{"compound": "Ag3Cd", "space_group": "Pnnm", "method": "PBE", "conventional cell volume [Å³]": 150.5, "number of formula units Z": 2}
{"compound": "Sr2MgMoN4", "space_group": "Pmmn", "method": "r2SCAN", "conventional cell volume [Å³]": 258.4, "number of atoms in the cell": 16}
{"compound": "TaCl2I2", "space_group": "Immm", "method": "PET-OMat-S+D3(BJ) (machine-learned potential)", "conventional cell volume [Å³]": 599.0, "number of atoms in the cell": 20}
{"compound": "PdPtZn10", "space_group": "C2/m", "method": "r2SCAN", "conventional cell volume (24 atoms) [Å³]": 334.0, "volume per atom [Å³]": 13.92}
{"compound": "Sn4SSe2Te", "space_group": "Pmmm", "method": "PBEsol", "conventional cell volume [Å³]": 213.8, "number of formula units Z": 1}
{"compound": "SnReS3Se", "space_group": "P3m1", "method": "vdW-DF", "conventional cell volume (Z = 1) [Å³]": 142.1}
{"compound": "MnRuGa2", "space_group": "P4/mmm", "method": "PBEsol", "conventional cell volume [Å³]": 52.74, "number of formula units Z": 1}
{"compound": "dimagnesium silicide (Mg2Si)", "space_group": "P-62m", "method": "PET-MAD-S 1.6 (machine-learned potential)", "conventional cell volume (9 atoms) [Å³]": 174.4}
{"compound": "BaSrI4", "space_group": "P2/m", "method": "r²SCAN+rVV10", "conventional cell volume [Å³]": 289.3, "number of formula units Z": 1}
{"compound": "potassium hexafluoromolybdate(III) (K3MoF6)", "space_group": "P21/c", "method": "r²SCAN+U", "conventional cell volume (20 atoms) [Å³]": 348.8}
{"compound": "TaNbGaB", "space_group": "Cm", "method": "HSE06", "conventional cell volume [Å³]": 239.0, "number of formula units Z": 4}
{"compound": "AuAgCl6", "space_group": "R-3", "method": "r2SCAN", "conventional cell volume (hexagonal axes, Z = 3) [Å³]": 583.7}
{"compound": "Sb2SeSI2", "space_group": "Pmc21", "method": "PBE+D3(BJ)", "conventional cell volume [Å³]": 357.5, "number of atoms in the cell": 12}
{"compound": "VMoSi3C5", "space_group": "P3m1", "method": "PBEsol", "conventional cell volume [Å³]": 109.5, "number of formula units Z": 1}
{"compound": "Zn2CdO3", "space_group": "Cmc21", "method": "SevenNet-0+D3(BJ) (machine-learned potential)", "conventional cell volume [Å³]": 323.2, "number of atoms in the cell": 24}
{"compound": "Co2Pt9", "space_group": "P-3m1", "method": "r2SCAN", "conventional cell volume [Å³]": 161.6, "number of atoms in the cell": 11}
{"compound": "SnHg4S2Te3", "space_group": "Cm", "method": "PBEsol", "conventional cell volume [Å³]": 538.2, "number of atoms in the cell": 20}
{"compound": "Cu3N", "space_group": "Pm-3m", "method": "AM05", "conventional cell volume (Z = 1) [Å³]": 53.60, "volume per atom [Å³]": 13.40}
{"compound": "Cu2B2STe2Se", "space_group": "C2", "method": "PET-MAD-S 1.6 (machine-learned potential)", "conventional cell volume (16 atoms) [Å³]": 295.2}
{"compound": "TiNiGe", "space_group": "R-3m", "method": "r2SCAN", "conventional cell volume (hexagonal axes) [Å³]": 524.5, "number of formula units Z": 12, "volume per atom [Å³]": 14.57}
{"compound": "TiNiAs", "space_group": "Pnma", "method": "PBEsol", "conventional cell volume [Å³]": 161.1, "number of atoms in the cell": 12, "volume per atom [Å³]": 13.43}
{"compound": "germanium(II) sulfide (GeS)", "space_group": "P-6m2", "method": "AM05", "conventional cell volume (Z = 1) [Å³]": 39.08}
{"compound": "Sb(SeH)Se", "space_group": "Pnma", "method": "r²SCAN+rVV10", "conventional cell volume (16 atoms) [Å³]": 366.6}
{"compound": "YRuBi", "space_group": "F-43m", "method": "SevenNet-0 (machine-learned potential)", "conventional cell volume [Å³]": 291.9, "number of atoms in the cell": 12}